| Formula | Symmetry | System | Theory | Remark | Result |
|---|---|---|---|---|---|
| Zr5AlSb3 | P63/mcm | (10-10) surface | r²SCAN | - | work function Φ 4.13 eV |
| Ni2GeSe4 | Pnma | - | r²SCAN | - | main component V<sub>zz</sub> of the EFG tensor at Ge -1.23 ×10²¹ V/m²; asymmetry parameter of the electric field gradient at Ge 0.18; magnitude of the Ge quadrupole coupling constant 5.81 MHz; maximum germanium nuclear quadrupole resonance (NQR) frequency 0.966 MHz |
| Pb<sub>5</sub>HgSe<sub>3</sub>Te<sub>3</sub> | #156 | - | GFN1-xTB (tight binding) | - | compression modulus 90 GPa |
| SrLaZnRuO6 | Pc | - | r²SCAN | - | magnitude of the La quadrupole coupling constant 49.5 MHz; maximum lanthanum nuclear quadrupole resonance (NQR) frequency 10.3 MHz; main component V<sub>zz</sub> of the EFG tensor at Zn -0.37 ×10²¹ V/m²; asymmetry parameter of the electric field gradient at Zn 0.81; magnitude of the Zn quadrupole coupling constant 1.08 MHz; maximum zinc nuclear quadrupole resonance (NQR) frequency 0.295 MHz |
| SiPN3 | Cc | B on Si's site | the study of a defect (r2SCAN, against HSE06's band edges, with one trapped carrier's self-interaction removed) | - | energy of formation of the defect with the Fermi energy at the gap centre, in the growth limit that favours it 0.90 eV |
| Mg2TeSe | Cm | interstitial Mg | r2SCAN+rVV10 with HSE06 band edges | further charges may be stable | no. of unpaired e⁻ (charge +2) 0.00; no. of unpaired e⁻ (charge +1) 1 |
| HfSe<sub>2</sub> | #166 | - | r2SCAN+rVV10 | - | in-plane (ab) hole effective mass 0.25 m_e; hole effective mass along the c axis 2.7 m_e |
| Tl<sub>2</sub>Ti<sub>2</sub>O<sub>7</sub> | #12 | - | r²SCAN | - | hole mass m<sub>h</sub> at 3 degrees from [10−1] 0.77 m_e; hole eff. mass (b direction) 3.7 m_e; hole mass m<sub>h</sub> at 10 degrees from [101] 7.6 m_e |
| Nb<sub>14</sub>MoPd | #123 | - | r²SCAN | - | free-carrier plasma energy without interband screening 6.36 eV; lowest bare plasma energy over all polarisations 6.26 eV; lowest bulk plasmon energy 11.25 eV; negative of the ratio of the real to the imaginary part of the permittivity at 633 nm 0.42; absorptance averaged over the solar spectrum in the opaque limit 30 %; light transmittance τ<sub>v</sub> of a 10 nm layer 17 % |
| beta-BaZrF<sub>6</sub> | - | +1.5% biaxial strain in the (001) plane | GGA-PBEsol | without LO-TO splitting | top zone-centre optical mode 547 cm⁻¹ |
| vacancy-ordered double perovskite Rb<sub>2</sub>ZrCl<sub>6</sub> | #225 | - | r2SCAN+rVV10 | - | compression modulus 18 GPa |
| SrSn<sub>2</sub>Se<sub>4</sub> | #23 | - | r2SCAN+rVV10 | - | energy offset between the first and second valence bands 0.88 eV |
| Rh2O3(II)-type Al<sub>2</sub>O<sub>3</sub> | - | positive charge carriers (holes) | r2SCAN + spin-orbit coupling | - | maximum PF/τ at 300 K 11 ×10¹⁰ W/(m K² s); maximum PF/τ at 600 K 26 ×10¹⁰ W/(m K² s); maximum PF/τ at 900 K 31 ×10¹⁰ W/(m K² s) |
| SnO(001)/BeO(10-10) interface | - | - | r2SCAN+rVV10 with HSE06 band edges | - | valence-band offset (film minus the substrate) 3.89 eV; conduction-band offset (film minus the substrate) -5.46 eV |
| YNi<sub>2</sub>Sb | #194 | - | r²SCAN | - | main component V<sub>zz</sub> of the EFG tensor at Sb 3.97 ×10²¹ V/m²; asymmetry parameter of the electric field gradient at Sb 0.00; magnitude of the Sb quadrupole coupling constant 52.1 MHz; maximum antimony nuclear quadrupole resonance (NQR) frequency 15.6 MHz |
| VMo<sub>2</sub>NiP<sub>4</sub> | #164 | - | r2SCAN + spin-orbit coupling | - | magneto-crystalline anisotropy energy density K<sub>MCA</sub> 0.040 MJ/m³; MCA energy 0.027 meV per magnetic atom |
| NaCa<sub>2</sub>NpO<sub>6</sub> | #146 | - | HSE | - | calculated min. direct gap 3.29 eV; calculated E<sub>g</sub> (with SOC) 2.89 eV; calculated lowest direct energy gap with spin–orbit effects 2.90 eV |
| C<sub>6</sub>H<sub>10</sub>Cl<sub>6</sub>O<sub>2</sub> | #14 | - | r2SCAN+rVV10 | - | B/G ratio 2.14; P-wave velocity V<sub>P</sub> 3.12 km/s; transverse elastic wave velocity v<sub>t</sub> 1.67 km/s; average acoustic velocity 1.87 km/s; Debye temp. 238 K; minimum lattice thermal conductivity 0.66 W/(m·K) |
| CsSn2VF8 | P-1 | - | r2SCAN+U | - | average Cs Bader charge 0.91 e; average Sn Bader charge 1.61 e; average V Bader charge 2.14 e; average F Bader charge -0.78 e |
| HfZr<sub>2</sub>Sn | #123 | - | r²SCAN | - | rigidity modulus 45.2 GPa; Young's modulus 119 GPa; Poisson's ratio ν 0.32; crystallographic density D<sub>x</sub> 9.04 g/cm3; incompressibility K 109 GPa; universal anisotropic index 2.9 |
| Ti<sub>6</sub>FeNi<sub>5</sub> | #10 | - | r²SCAN | - | site-resolved magnetic moment (Fe) -1.55 Bohr magnetons |
| YIn<sub>4</sub> | #11 | - | r²SCAN | - | formation energy -0.38 eV atom⁻¹ |
| Ba3NF3 | P21/m | interstitial N | r2SCAN with HSE06 band edges | - | zero-phonon line energy E<sub>ZPL</sub> for capture of a hole by the defect with charge 0 1.20 eV; relaxation energy E<sub>rel</sub> (hole capture, initial charge 0) 0.90 eV; mean energy of the phonons coupled to hole capture by a centre of charge 0 64 meV; S (Huang–Rhys, lower bound) for h⁺ capture at q = 0 14.0; classical energy barrier for hole capture by multiphonon emission at charge 0 0.02 eV |
| PtSb<sub>2</sub>(PO<sub>4</sub>)<sub>2</sub>(P<sub>2</sub>O<sub>7</sub>)<sub>2</sub> | #148 | - | r2SCAN+rVV10 | - | crystallographic density D<sub>x</sub> 4.16 g/cm3 |